Calculations on H2SiSr3 [Cmcm] with r2SCAN+rVV10 yield an E(VB) − E(VB−1) of 0.02 eV.

Calculations on CoSi2(110) (Fm-3m) grown on CuAl(10-1) (C2/m) with r2SCAN+rVV10 yield a work of separation of 2.57 J/m^2, a smallest cross-interface atomic separation of 2.22 angstrom and an interfacial contact potential of 0.51 eV.

With r²SCAN, we obtain for the C-Na pair (C_O–Na_i) in alpha-quartz O2Si a transition level ε(-/0) measured from the VBM of 3.52 eV.

Calculations on francium potassium copper fluoride (Fr2KCuF6) [Fm-3m] with HSE yield a calculated energy gap of 4.26 eV.

Calculations on intermetallic Hf3Co2Ga3 [P-62m] with r²SCAN yield a ρ of 11.11 g/cm³, a mean nearest-neighbour distance of 2.619 angstrom, a lattice parameter a of 6.782 angstrom, a cell length c of 3.236 angstrom and an average Hf-site bond length (12 nearest neighbors) of 2.864 angstrom.

With r2SCAN shifted to the HSE06 gap, we obtain for YZrF7 [P21] a zero-frequency electronic refractive index of 1.47, an electronic contribution to the dielectric constant of 2.17, a refractive index at 589 nm of 1.48, an optical anisotropy Δn in the long-wavelength limit of 0.015, a double refraction for 589 nm light of 0.015 and an Abbe value of 82.

Calculations on the (100) surface of UCu2Ge2 [I4/mmm] (4.0 Å film) with GGA-PBEsol yield a work function φ of 4.34 eV.

With r²SCAN, we obtain for AcClCrO4 [C2/m] a Vzz at the Cl nucleus of 2.65 ×10²¹ V/m², an EFG asymmetry parameter η at the Cl site of 0.16, a Cl quadrupolar coupling magnitude of 5.24 MHz and a highest NQR transition frequency for Cl of 2.63 MHz.

With r2SCAN+U, we obtain for CrO6TeTm [P-31c] (at a temperature of 300 K) a frequency below which phonons contribute 50% of κL in 100 nm grains of 92 1/cm and a frequency below which phonons contribute 90% of κL in 100 nm grains of 305 1/cm.

Calculations on amorphous iron-cobalt-yttrium (68 at.% Fe, 19 at.% Co and 13 at.% Y) with r²SCAN (remark: a learned potential made the glass) yield a mass density of 7.103 g/cm³ and a ΔEf of 0.081 eV per atom.

Calculations on an O interstitial (O_i) in magnesium palladium platinum oxide (MgPd2PtO6) [Cmmm] (assuming phase equilibrium with the bulk decomposition products) with r2SCAN with HSE06 band edges (remark: further charges may be stable) yield an E_f(q = +2, EF = E_VBM) of 1.89 eV and an E_f(q = 0, EF = E_VBM) of 1.91 eV.

Calculations on intermetallic SrMg2Au4Al [R-3m] with r²SCAN yield a real part of the dielectric constant at a wavelength of 633 nm of -7.2 and an ε2 at 633 nm of 23.

With r2SCAN+rVV10, we obtain for Fd-3m Gd2Ti2O7(110) on P-4m2 InGaP2(100) [zincblende (110)] a work of separation of 0.46 J/m^2, a smallest cross-interface atomic separation of 1.68 angstrom and an interface dipole of -1.32 eV.

Calculations on Li3VO4·8H2O [P1] with r2SCAN+rVV10 yield a bulk modulus B0 of 43 GPa.

With PBE0, we obtain for the O-vacancy pair (O_F–V_F) in calcium fluoride (CaF2) [Fm-3m] a transition level ε(0/+) measured from the VBM of 4.12 eV, a transition level ε(-/0) measured from the VBM of 8.66 eV and a transition level ε(2-/-) measured from the VBM of 9.61 eV.

With r2SCAN+rVV10, we obtain for Br2Cs3I5In2 [I4/mmm] a Cs 5p PDOS per atom integrated over occupied states of 6.0, a cesium 5p band centre (filled states only, Fermi level at zero) of -9.19 eV, an In 5s PDOS per atom integrated over occupied states of 1.4, an indium 5s band centre (filled states only, Fermi level at zero) of -4.86 eV, an In 5p PDOS per atom integrated over occupied states of 1.5 and an I 5p PDOS per atom integrated over occupied states of 5.4.

With r²SCAN, we obtain for the GaN–a-GaTaO4 interface (remark: a learned potential made the glass) a gate insulator density ρ_ins of 5.92 g/cm³ and an ε∞ of the gate dielectric of 3.50.

With SG4, we obtain for potassium gallium iodide (K4GaI5) [I4] a calculated energy gap of 2.92 eV.

With BEEF-vdW, we obtain for Al7PAs4Sb2 [R3m] (remark: without LO-TO splitting) a highest-frequency Γ mode without LO–TO splitting of 425 1/cm.

With r²SCAN, we obtain for intermetallic Ba5Zn [C2/m] a site-projected magnetic moment of Zn of 0.07 μB.

With r2SCAN+U and HSE06, we obtain for magnesium manganese oxide (MgMnO3) [R-3] a static k value of 11.9.

Calculations on the (01-12) face of Bi2Te3-type In2Te3 with r2SCAN+rVV10 (remark: perhaps lowered by a distortion) yield a surface energy of 0.35 J/m^2.

With GAM, we obtain for H4I3NSn [R3] (with the lattice vectors of H4SnNBr3) a lowest Γ-point phonon frequency excluding acoustic modes (imaginary reported as negative) of 32.81 1/cm.

With r²SCAN, we obtain for Cu5ZnGe [C2/c] a CIELAB lightness of 84, a CIELAB a* (+ red, − green) of 2, a b* of 9 and a CIELAB chroma C* of 9.

With r²SCAN, we obtain for hcp Eu a logarithmic derivative of the magnetic moment with respect to volume of -0.02 and a modulus of hydrostatic compression of 13.7 GPa. In the lab, Eu (Im-3m) shows a bulk modulus of 8.3 GPa.

With GGA-PBEsol, we obtain for a (110) film of Ti2MoMn3 (about 8 Å thick, with Re for the outermost Mn) a mean nearest-neighbour distance of 2.540 angstrom, a vertical distance between the top and bottom atoms of 6.436 angstrom and a shortest interatomic distance between a substituted site and the remainder of the film of 2.544 angstrom.

Calculations on BrO4Sb2Tl [P4/mmm] with M11 yield a calculated min. direct gap of 7.096 eV and an optical transition energy (median) of 11.24 eV.

Calculations on indium uranium sulfide (InUS4) [P2/m] with r2SCAN+rVV10 yield an average electron effective mass of 26.00 m_0.

With r²SCAN, we obtain for Sr3In4Pb [Cmcm] a Vzz at the Pb nucleus of -42.5 ×10²¹ V/m² and an EFG asymmetry parameter η at the Pb site of 0.49.

Calculations on intermetallic BaGa3Al [I4mm] with r2SCAN+rVV10+SOC yield a mean density of states in a window of roughly ±0.2 eV centred on EF of 0.267 states/eV per atom.

With r²SCAN, we obtain for intermetallic La4MnZn [C2/m] a highest spin moment in any atom-centred sphere of 4.01 μB.

Calculations on AsBrCdHg [Pmma] with r2SCAN+rVV10 yield a calculated min. direct gap of 1.55 eV.